Calculated properties

r²SCAN + SOC run on As2SeS2 in #166, electrons in the conduction band (remark: The undoped crystal's own electrons and holes change the coefficient by 10 μV/K or more up to 10¹⁹ per cm³ at 900 K, and the second set's often at heavier doping and lower temperature too. Those values hang on the gap, and on giving electrons and holes the same relaxation time. r2SCAN usually makes a gap too narrow. HSE06 gives these bands a gap of 1.16 eV) finished: maximum power factor divided by relaxation time at 300 K = 19 ×10¹⁰ W/(m K² s), maximum power factor divided by relaxation time at 600 K = 61 ×10¹⁰ W/(m K² s), maximum power factor divided by relaxation time at 900 K = 110 ×10¹⁰ W/(m K² s)
r²SCAN+rVV10 run on Na3AlSe3 in #14 finished: C46 = 3.5 GPa
DFT-r2SCAN run on YVO2(SeO3)2 in Aem2 (remark: signs depend on the cell's orientation) finished: d32 coefficient for second-harmonic generation = -18.9 pm/V, d31 coefficient for second-harmonic generation = -6.25 pm/V, d33 coefficient for second-harmonic generation = 0.42 pm/V
DFT-r2SCAN run on Hf3Zr3GeSb2 in #189 finished: absolute value of eQV_zz/h at the zirconium nucleus = 24.5 MHz, position of the highest-frequency peak in the zirconium NQR spectrum = 6.70 MHz, germanium electric field gradient (Vzz) = -6.50 ×10²¹ V/m², asymmetry parameter of the electric field gradient at Ge = 0.00, absolute value of eQV_zz/h at the germanium nucleus = 30.8 MHz, position of the highest-frequency peak in the germanium NQR spectrum = 5.14 MHz
DFT-r2SCAN run on Ba2ScO3F in #129 finished: F 2p orbital occupancy per atom = 5.8, fluorine 2p band centre (filled states only, valence band top at zero) = -3.95 eV
DFT-r2SCAN run on HfNbGaC in P63mc finished: surface energy γ of the lowest-energy face in its most stable termination = 1.99 J/m^2, work function of the most stable termination of the lowest-energy surface = 3.99 eV
HSE06 + SOC run on HgCdO2 in #166, electrons in the conduction band finished: absolute Seebeck coefficient S(T = 900 K) at doping level N = 1e+18 cm⁻³ = -511 μV/K, absolute Seebeck coefficient S(T = 900 K) at doping level N = 1e+19 cm⁻³ = -315 μV/K, absolute Seebeck coefficient S(T = 900 K) at doping level N = 1e+20 cm⁻³ = -139 μV/K
DFT-r2SCAN run on CuSeO4 (cupric selenate) in #11, at 300 kelvin finished: κL along a in a single 100 nm grain = 3.8 W/m·K, κL ∥ b (within one 100 nm grain) = 2.5 W/m·K, c-axis κph within one 100 nm crystallite = 2.0 W/m·K
r²SCAN+U run on SrV2F6 in #162, at 300 kelvin finished: lattice component of thermal conductivity (κl) = 3.7 W/m·K, isotopically pure κph = 3.7 W/m·K, lattice thermal conductivity at a crystallite size of 100 nm = 2.9 W/m·K, lattice component of thermal diffusivity = 1.6 mm²/s, volumetric heat capacity at constant volume = 2.41 MJ/(m³ K), heat-capacity-weighted anharmonic phonon linewidth as a percentage of frequency = 2.6
DFT-r2SCAN run on Nb3W in Cmmm, (021) surface finished: γ_surf = 2.62 J/m^2
DFT-r2SCAN run on Fe2RhPd2Pt in #26 finished: rhodium electric field gradient (Vzz) = -2.06 ×10²¹ V/m², asymmetry parameter of the electric field gradient at Rh = 0.39
PBEsol+D3 run on KCaBiI6 in P312 (remark: doubtful) finished: hole effective mass (harmonic mean over directions) = 2.177 m_0
PET-MAD-S 1.6 (machine-learned potential) run on Cd8Ge in #139 finished: average volume per atom = 21.1 A^3/atom
PBE+U run on FeCo3Zn3O8 in #12 finished: net magnetization = 0.14 μ_B/atom
DFT-r2SCAN run on Hf4Co2Cu in #166, under uniaxial strain of +1.2% in the [0001] direction finished: a-axis lattice constant = 4.413 Å, lattice parameter c = 21.54 Å, D_calc = 12.28 g/cm³, nearest-neighbor distance averaged over all atoms = 2.651 Å, shortest Co nearest-neighbour distance = 2.623 Å, longest Co bond length in the first coordination shell = 3.107 Å
DFT-r2SCAN run on GdReCo (103) in #74 finished: vacuum work function = 3.61 eV